r²SCAN+rVV10 run on chalcopyrite MgSiAs2 (I-42d) finished: cell volume (Z = 4) = 371.0 Å³
PBE run on Y2Mn5Fe6Co6 (R-3m) finished: cell volume V (hexagonal axes) = 729.6 Å³, number of formula units Z = 3, volume per atom = 12.80 Å³
rev-vdW-DF2 run on PbMoSe₄ (P3m1) finished: conventional cell volume (6 atoms) = 140.8 Å³
LDA run on GeAs₂Te₄ (R3̄m) finished: unit cell volume (hexagonal axes) = 559.5 Å³, number of formula units Z = 3, volume per atom = 26.64 Å³
LDA run on NbW₃Se₈ (Pmm2) finished: unit cell volume (12 atoms) = 238.8 Å³
EAM (force field) run on NiCuAl₃ (P3̄m1) finished: unit cell volume = 158.6 Å³, number of formula units Z = 2, volume per atom = 15.86 Å³
r²SCAN+U+rVV10 run on NaMnF4 (C2/c) finished: unit cell volume = 286.1 Å³, number of formula units Z = 4, volume per atom = 11.92 Å³
r2SCAN run on Y₃Cu₂Ga (P3̄m1) finished: cell volume = 258.6 Å³, number of atoms in the cell = 12
r²SCAN+SOC run on Ge (Cmcm) finished: unit cell volume (4 atoms) = 77.07 Å³
PBEsol run on ZnSnS₂ (Pmm2) finished: unit cell volume = 82.36 Å³, number of atoms in the cell = 4
r²SCAN+rVV10 run on Li₂ZnZrSb₈O₁₆ (C222) finished: unit-cell volume (Z = 2) = 857.4 Å³
LDA run on RuPdP (F4̄3m) finished: conventional cell volume (Z = 4) = 167.0 Å³